Computed values

Q: What does MACE-MPA-0 (machine-learned potential) give for Ga2InZn3Pd3Rh3 in Cmm2 (at 4 GPa)?
A: The lowest zone-center optical phonon frequency (negative if imaginary) is 59.48 1/cm.

Task: estimate the PBEsol result for ordered Zn0.5Cd0.5Se in P-4m2.
Answer: lowest zone-center optical phonon frequency (negative if imaginary) 37.29 1/cm

Q: What does PET-OMat-S (machine-learned potential) give for CuPdRhSc in Pmmm?
A: The lowest zone-center optical phonon frequency (negative if imaginary) is 135.7 1/cm.

Task: estimate the HSE06 result for LaBa2SbO6 in Fm-3m (on the lattice of Ba2HoSbO6).
Answer: lowest zone-center optical phonon frequency (negative if imaginary) -144.0 1/cm